Simulation summary

r2SCAN gives Al1 Au3 Pd1 (C2/m) an elastic constant (C44) of 25.0 GPa, an elastic constant (C55) of 41.5 GPa, an elastic constant (C66) of 42.6 GPa, an elastic constant (C15) of 8.6 GPa, an elastic constant (C25) of -6.0 GPa and an elastic constant (C35) of 8.7 GPa.
r2SCAN predicts that Ag1 Ge1 La4 N1 (Cmcm) has an elastic constant (C11) of 103 GPa, an elastic constant (C12) of 47.8 GPa, an elastic constant (C13) of 36.3 GPa, an elastic constant (C22) of 105 GPa, an elastic constant (C23) of 45.6 GPa and an elastic constant (C33) of 103 GPa.
r2SCAN predicts that Ir1 Sc2 Zr1 (Cmcm) has an elastic constant (C11) of 119 GPa, an elastic constant (C12) of 75.6 GPa, an elastic constant (C13) of 65.0 GPa, an elastic constant (C22) of 134 GPa, an elastic constant (C23) of 61.5 GPa and an elastic constant (C33) of 107 GPa.
r2SCAN+U predicts that Cu1 Mn1 O4 Pd1 (Imma) has an elastic constant (C44) of 58.6 GPa, an elastic constant (C55) of 43.8 GPa and an elastic constant (C66) of 29.4 GPa.
r2SCAN gives In1 Mg1 Zn1 Zr1 (Pmmm) an elastic constant (C11) of 148 GPa, an elastic constant (C12) of 67.5 GPa, an elastic constant (C13) of 56.4 GPa, an elastic constant (C22) of 153 GPa, an elastic constant (C23) of 38.3 GPa and an elastic constant (C33) of 136 GPa.
r2SCAN+U predicts that Ba4 Mn3 O12 Y1 (R-3m) has an elastic constant (C11) of 203 GPa, an elastic constant (C12) of 73.6 GPa, an elastic constant (C13) of 72.6 GPa, an elastic constant (C33) of 221 GPa, an elastic constant (C44) of 29.8 GPa and an elastic constant (C14) of -4.7 GPa.
r2SCAN gives B6 Mg1 Mn2 (Immm) an elastic constant (C44) of 164 GPa, an elastic constant (C55) of 146 GPa and an elastic constant (C66) of 141 GPa.
r2SCAN gives Ag2 Y1 Zn4 (I4/mmm) an elastic constant (C11) of 160 GPa, an elastic constant (C12) of 64.6 GPa, an elastic constant (C13) of 52.5 GPa, an elastic constant (C33) of 189 GPa, an elastic constant (C44) of 7.3 GPa and an elastic constant (C66) of 38.9 GPa.